Simulation summary

Compound; Symmetry; Case; Theory; Remark; Result
LaAg2BiO2S2; P4mm; -; DFT-r2SCAN; signs depend on the cell's orientation; "ions' part of the Pockels coefficient (r51) -50.5 pm/V; ions' part of the Pockels coefficient (r13) -1.50 pm/V; ions' part of the Pockels coefficient (r33) 0.73 pm/V"
CdZn2S3; Cc; holes; HSE06 + SOC; -; "Seebeck coefficient at 600 K (doping 1e+18 per cm³) 679 μV/K; Seebeck coefficient at 600 K (doping 1e+19 per cm³) 481 μV/K; Seebeck coefficient at 600 K (doping 1e+20 per cm³) 288 μV/K; Seebeck coefficient at 600 K (doping 1e+21 per cm³) 119 μV/K"
Co₃Si₇; Im3̄m; -; DFT-r2SCAN; -; "energy above hull 125 meV/atom; cohesive energy 4.92 eV/atom; density 5.01 g/cm³"
C₁₈H₁₀S₄; P1̄; at p = 6 GPa; GW (G0W0@r2SCAN); -; calculated band gap 1.3 eV
ScGaAl; P63/mmc; -; DFT-r2SCAN; -; "nearest neighbours (Ga–Al) 2.52 Å; nearest neighbours (Sc–Ga) 2.99 Å"
Ag₅IrSc₆; Cmmm; (010) slab, film thickness 7.1 Å; DFT-HSE06; -; density of states within about 0.2 eV of the Fermi level 0.631 states/eV per atom
AuPd₂Y₆; Immm; -; DFT-r2SCAN; -; "electrons per atom (filled shells, Y 4d) 2.0; band centre from the Fermi level (filled shells, Y 4d) -1.57 eV; electrons per atom (filled shells, Pd 4d) 9.3; band centre from the Fermi level (filled shells, Pd 4d) -3.72 eV; electrons per atom (filled shells, Au 5d) 9.5; band centre from the Fermi level (filled shells, Au 5d) -4.77 eV"
copper(I) arsenide (Cu₃As); Pm3̄m; -; PBEsol+D3(BJ); doubtful: the cell is unstable against strain in DFT; "elastic constant C11 181.6 GPa; elastic constant C12 6.65 GPa; elastic constant C44 -8.37 GPa"
Sc₂SeS₂; Immm; F_S center; r2SCAN with HSE06 band edges; -; "transition level above valence band (+1/0) 2.11 eV; transition level below conduction band (+1/0) 0.02 eV"
Cd₃TeS₂; Fdd2; N_Te center, defect formation energy minimized over growth conditions; r2SCAN+rVV10 with HSE06 band edges; further charges may be stable; "formation energy with Fermi level at valence band top (charge +1) 4.19 eV; formation energy with Fermi level at valence band top (charge 0) 3.50 eV; formation energy with Fermi level at valence band top (charge -1) 3.71 eV"
BaMg2S3; Immm; -; DFT-HSE06; -; "calculated least direct gap 3.31 eV; density 3.39 g/cm³; energy above competing phases 25 meV/atom"
In2O3; Pbcn; -; DFT-r2SCAN; -; distance to the next valence band 0.00 eV
MgF₂(101) [P4₂/mnm]/NaF(100) [Fm3̄m], coincidence cell 2; -; -; r2SCAN+rVV10; -; "work of separation 0.364 J/m²; shortest distance across 2.03 Å; interface dipole 1.91 eV"
BeCu₂SiSe₄; I4̄2m; (101) slab; DFT-r2SCAN; -; surface energy 0.4 J/m2
Ba6Gd2W3O18; R-3m; -; DFT-r2SCAN; -; site moments (Gd) 6.81 μB
SrTeSe₂; Pmn2₁; -; r2SCAN+rVV10; -; distance to the next valence band 0.33 eV